Simulation summary

rock-salt CsH (space group Fm-3m)
functional: PBEsol, at 300 K with vibrations, on the crystal relaxed again in that
unit cell volume: 259.5 Å³
number of atoms in the cell: 8
volume per atom: 32.44 Å³

TaPdTe3S (space group P3m1)
functional: rVV10
unit cell volume (6 atoms): 152.7 Å³

RbCuAu4 (space group Cmmm)
functional: r2SCAN meta-GGA
unit cell volume: 251.2 Å³
number of atoms in the cell: 12

TaTiC$_2$ (space group P4/mmm)
functional: r2SCAN meta-GGA
unit-cell volume: 42.60 Å³
number of formula units Z: 1

Ba$_2$SiSe$_3$S (space group P2$_1$)
functional: HSE06 hybrid DFT
volume of the conventional unit cell: 419.4 Å³
number of atoms in the cell: 14

Y2CoNi9 (space group Cmmm)
functional: r2SCAN meta-GGA
unit cell volume: 319.7 Å³
number of formula units Z: 2
volume per atom: 13.32 Å³

VSe (space group Cmcm)
functional: GGA-PBEsol
volume of the unit cell: 133.8 Å³
number of formula units Z: 4

TlAl$_3$Ni$_6$Y$_2$ (space group C2/m)
functional: GGA-PBEsol
unit cell volume: 364.9 Å³
number of formula units Z: 2

Y$_2$BrCl$_2$ (space group C2/m)
functional: HSEsol
cell volume: 525.8 Å³
number of formula units Z: 4

Sr2BaBN3 (space group P4/mmm)
functional: GGA-PBEsol
volume of the conventional unit cell (7 atoms): 130.2 Å³
volume per atom: 18.60 Å³

HgCoTi$_4$ (space group P4/mmm)
functional: MACE-MPA-0 (machine-learned potential)
unit cell volume (6 atoms): 98.12 Å³

Ba3Sr2Ti5O15 (space group C2/m)
functional: vdW-DF3-opt2
unit cell volume: 619.5 Å³
number of formula units Z: 2

AuCsC$_2$N$_2$ (space group R-3)
functional: MACE-MPA-0 (machine-learned potential)
volume of the unit cell (hexagonal axes, 54 atoms): 1574 Å³
volume per atom: 29.16 Å³

Nb3RhCo4Ir4 (space group P2/m)
functional: GGA-PBEsol
unit cell volume (12 atoms): 159.9 Å³

HfZr2CN2 (space group Immm)
functional: r2SCAN meta-GGA
cell volume V (12 atoms): 146.9 Å³
volume per atom: 12.24 Å³

altaite (PbTe)
functional: SCAN
unit cell volume: 272.5 Å³
number of formula units Z: 4

KSbS$_2$ (space group C2/c)
functional: r2SCAN+rVV10
unit cell volume: 458.1 Å³
number of formula units Z: 4
volume per atom: 28.63 Å³

Cd4I5Br3 (space group Pm)
functional: r2SCAN+D3(BJ)
cell volume V: 404.3 Å³
number of formula units Z: 1

WMoSeTe$_3$ (space group Pmm2)
functional: rev-vdW-DF2
cell volume: 290.9 Å³
number of formula units Z: 2
volume per atom: 24.24 Å³

Ta$_3$LiK$_4$O$_{10}$ (space group P6$_3$mc)
functional: r2SCAN meta-GGA
unit cell volume: 576.0 Å³
number of atoms in the cell: 36
volume per atom: 16.00 Å³

MnSiN$_2$ (space group Pna2$_1$)
functional: SevenNet-0 (machine-learned potential)
cell volume V (16 atoms): 178.2 Å³

Ta (space group Fm-3m)
functional: EAM (force field)
unit cell volume (4 atoms): 74.29 Å³
volume per atom: 18.57 Å³

Ni$_2$CoSc$_3$ (space group P4/mmm)
functional: HSE06 hybrid DFT
remark: doubtful
cell volume: 97.40 Å³
number of formula units Z: 1

Ga$_3$AlP$_4$ (space group P3m1)
functional: GFN1-xTB (tight binding)
volume of the unit cell (8 atoms): 177.7 Å³
volume per atom: 22.21 Å³